Computed values

[PET-OMat-S (machine-learned potential)] HfMg₄O₈Sn [F4̄3m]: unit-cell volume = 653.3 Å³, number of formula units Z = 4
[DFT (r2SCAN)] As₂Cd [I4₁22]: unit cell volume = 305.4 Å³, number of atoms in the cell = 12, volume per atom = 25.45 Å³
[DFT (r2SCAN)] HHfTc [P4/mmm]: unit cell volume (3 atoms) = 37.29 Å³
[DFT (r2SCAN)] AlCoTc [I4mm]: cell volume V = 75.90 Å³, number of atoms in the cell = 6, volume per atom = 12.65 Å³
[revPBE+D3(BJ)] beta′-AgZn: unit cell volume (2 atoms) = 29.79 Å³, volume per atom = 14.90 Å³
[DFT (r2SCAN)] Al₂MoO₅ [P1̄]: volume of the unit cell = 329.9 Å³, number of atoms in the cell = 32
[r²SCAN-L] CaCu₂Sn₂ [P4/nmm]: cell volume V (Z = 2) = 212.9 Å³
[PET-OMat-S (machine-learned potential)] Ca₈N₄P [F4̄3m]: unit cell volume = 1185 Å³, number of formula units Z = 4
[PET-OMAD-S (machine-learned potential)] MoAl5 [P6322]: volume of the conventional unit cell = 181.5 Å³, number of formula units Z = 2
[DFT (r2SCAN)] CGeTi₂ [R3m]: unit cell volume (hexagonal axes) = 160.0 Å³, number of formula units Z = 3
[DFT (r2SCAN)] Hg₂MgS₆Zn₃ [P1]: unit cell volume (Z = 1) = 264.2 Å³
[DFT-PBEsol] CCrMoN [P6̄m2]: volume of the unit cell = 71.86 Å³, number of atoms in the cell = 8
[SevenNet-0 (machine-learned potential)] Al₃PSb₂ [I4̄m2]: unit cell volume (12 atoms) = 317.7 Å³
[DFT (r2SCAN)] HfNb₂O₅ [P1̄]: volume of the unit cell (Z = 4) = 440.0 Å³
[MACE-MPA-0 (machine-learned potential)] N₅Sc₃Y₂ [R3̄m]: cell volume V (hexagonal axes, 30 atoms) = 385.2 Å³
[mBEEF] Pd₂Si₂U [I4/mmm]: cell volume (10 atoms) = 163.3 Å³, volume per atom = 16.33 Å³